Simulation summary

Electrons as charge carriers in orthorhombic strontium lutetium oxide (Pnma, #62) was studied in r²SCAN+SOC, where its Seebeck coefficient (1e+18 cm⁻³ doping, 900 K) equals -601 μV/K, its Seebeck coefficient (1e+19 cm⁻³ doping, 900 K) equals -403 μV/K, its Seebeck coefficient (1e+20 cm⁻³ doping, 900 K) equals -213 μV/K and its Seebeck coefficient (1e+21 cm⁻³ doping, 900 K) equals -64 μV/K.
monoclinic Sr5Fe4WO15 (C2/m, #12) was studied in r²SCAN+U, where its opposite-spin valence band edge below the VBM equals 0.33 eV and its energy of the other spin channel's band edge above the conduction band minimum equals 1.46 eV.
rhombohedral Pt3RhTe8 (R-3m, #166) was studied in r²SCAN+rVV10, where its computed E_gap with SO coupling equals 0.00 eV.
Within r²SCAN+rVV10, trigonal Li2OsBr6 (P-31m, #162) is found to have an electron effective mass of 5.70 mₑ.
When FeTa2O6 (tapiolite, P42/mnm) is measured, the density is 7.9 g/cm³ (298 K). monoclinic iron(II) tantalate (P2, #3) was studied in r²SCAN+U, where its convex hull distance ΔE_hull equals 7 meV/atom, its density equals 8.13 g/cc and its formation energy E_f calculated with spin–orbit coupling (SOC) equals -2.857 eV per atom.
orthorhombic InGaO3 (Cmc2_1, #36) (-0.75% [100] uniaxial strain) was studied in rVV10, where its lowest optical-branch frequency at the BZ center (negative for an imaginary mode) equals 67.78 1/cm.
Within r²SCAN+SOC, holes in tetragonal BaCdSbF (P4/nmm, #129) (remark: The undoped crystal's own electrons and holes change the coefficient by 10 μV/K or more up to 10¹⁹ per cm³ at 600 K and up to 10¹⁹ at 900 K, and the second set's often at heavier doping and lower temperature too. Those values, of which some even have their sign reversed, hang on the gap, and on giving electrons and holes the same relaxation time. r2SCAN usually makes a gap too narrow. HSE06 gives these bands a gap of 0.65 eV) is found to have a Seebeck coefficient (1e+18 cm⁻³ doping, 300 K) of 458 μV/K, a Seebeck coefficient (1e+19 cm⁻³ doping, 300 K) of 262 μV/K, a Seebeck coefficient (1e+20 cm⁻³ doping, 300 K) of 86 μV/K and a Seebeck coefficient (1e+21 cm⁻³ doping, 300 K) of 38 μV/K.
Within r2SCAN meta-GGA, orthorhombic SrNiAl3 (Pnma, #62) is found to have a magnitude of e²qQ/h at the Ni site of 8.90 MHz and a highest NQR transition frequency for Ni of 4.94 MHz.
tetragonal copper dialuminide (I4_1/amd, #141) was studied in r2SCAN meta-GGA, where its maximum ρλ over the transport axes equals 15.7 ×10⁻¹⁶ Ω m².
Within r2SCAN meta-GGA, kotoite (magnesium orthoborate) is found to have a frequency of the highest phonon mode of 1421 1/cm, a highest Γ-point LO phonon wavenumber of 1421 1/cm, a first moment of the normalized phonon density of states of 537 1/cm, a Debye temperature ΘD based on the mean phonon frequency ⟨ω⟩ of 1030 K, a width of the widest forbidden frequency range between phonon bands of 232 1/cm and a phonon zero-point energy EZP of 99.9 meV/atom.
Within r2SCAN meta-GGA, a (001) slab of monoclinic Ni2CrSe4 (C2/m, #12) (slab: large) is found to have an adsorption energy E_ads of F at the r2SCAN level of -0.104 eV.
the Pnma gadolinium orthogallate (001)/Fm-3m praseodymium nitride (100) heterojunction was studied in r²SCAN+rVV10 with HSE06 band edges (remark: 4f levels left out), where its barrier height for holes going from GdGaO3 to PrN equals -3.34 eV and its barrier height for electrons going from PrN to GdGaO3 equals 2.07 eV.
The (111) surface of GeSiF6 (C2/c) was studied in r²SCAN+rVV10, where its surface energy equals 0.37 J m-2.
Within r²SCAN+U, monoclinic SrCoNbO5 (C2/c, #15) is found to have a hole mass 3° off the bc-plane normal of 2.7 mₑ, a b-axis hole effective mass of 13 mₑ and a mh at 3° to [001] of 14 mₑ.
Within HSE06 hybrid DFT, rutile vanadium dioxide (P4_2/mnm, #136) (-1.5% [110] uniaxial strain) is found to have a net spin moment of 0.33 μ_B/atom.
Within r2SCAN meta-GGA, orthorhombic HfCrSi (Pnma, #62) is found to have an enthalpy of formation of -0.60 eV per atom.